First-principles data

According to r2SCAN+U+rVV10, KTlMnCl4 (space group P21/m) has a unit cell volume (14 atoms) of 406.4 Å³.
According to PET-MAD-S 1.6 (machine-learned potential), SiSe2 (space group P63/mmc) has a unit cell volume (Z = 4) of 578.4 Å³.
According to r2SCAN+rVV10, Cs2TiSe3 (space group C2/m) has a unit cell volume of 908.6 Å³ and a number of formula units Z of 4.
At the PBEsol level, Pb2ZrHfO6 (space group R3m) shows a unit cell volume (hexagonal axes) of 429.4 Å³ and a number of formula units Z of 3.
At the PET-OMat-S (machine-learned potential) level, LiInAuSn (space group F-43m) shows a unit cell volume (16 atoms) of 337.3 Å³ and a volume per atom of 21.08 Å³.
At the PBEsol level, Ba2Ag6In (space group P-3m1) shows a unit cell volume of 214.6 Å³, a number of formula units Z of 1 and a volume per atom of 23.84 Å³.
According to PBEsol, RuPSe (space group P21/c) has a unit cell volume of 192.5 Å³, a number of atoms in the cell of 12 and a volume per atom of 16.04 Å³.
According to r2SCAN+rVV10, HgPb5Bi2 (space group I4/mmm) has a unit cell volume (16 atoms) of 481.4 Å³.
At the r2SCAN level, Al2AsSb (space group P-4m2) shows a unit cell volume of 104.3 Å³, a number of formula units Z of 1 and a volume per atom of 26.08 Å³.
According to r2SCAN, BaCuTeF (space group P4/nmm) has a unit cell volume (Z = 2) of 184.1 Å³.
According to PBEsol, SrSnSe2 (space group Cm) has a unit cell volume (8 atoms) of 227.8 Å³.
At the PBEsol level, LiSbS2 (space group C2/c) shows a unit cell volume (16 atoms) of 315.9 Å³.
According to r2SCAN+rVV10, LiBe5NOF12 (space group P1) has a unit cell volume (20 atoms) of 230.4 Å³.
According to PET-MAD-S 1.6 (machine-learned potential), In3Zn2Sn (space group P4/mmm) has a unit cell volume (6 atoms) of 133.2 Å³.
According to r2SCAN+U, Ba2NiIrO6 (space group Fm-3m) has a unit cell volume of 522.8 Å³ and a number of formula units Z of 4.
According to r2SCAN, CuTiS2 (space group P-3m1) has a unit cell volume of 61.32 Å³ and a number of atoms in the cell of 4.
At the r2SCAN level, ScTaN2 (space group P63/mmc) shows a unit cell volume of 85.76 Å³ and a number of formula units Z of 2.
According to PBEsol, NaCl-type BaO has a unit cell volume (Z = 4) of 168.1 Å³ and a volume per atom of 21.01 Å³.
According to r2SCAN+rVV10, LiLaOTe (space group P4/nmm) has a unit cell volume of 170.9 Å³, a number of formula units Z of 2 and a volume per atom of 21.36 Å³.
According to BLYP, SrSn2Se4 (space group Fdd2) (remark: it relaxed far from the starting structure) has a unit cell volume of 7784 Å³ and a number of formula units Z of 32.
According to r2SCAN, HfVB4 (space group Immm) has a unit cell volume (12 atoms) of 107.5 Å³ and a volume per atom of 8.960 Å³.
According to r2SCAN, Co2NiAl (space group P4/mmm) has a unit cell volume of 45.02 Å³, a number of formula units Z of 1 and a volume per atom of 11.26 Å³.
At the HSE06+D3 level, HoAu2 (space group I4/mmm) shows a unit cell volume of 116.5 Å³, a number of formula units Z of 2 and a volume per atom of 19.41 Å³.
According to PBEsol, L12 Pt3Ag (space group Pm-3m) has a unit cell volume (Z = 1) of 61.10 Å³.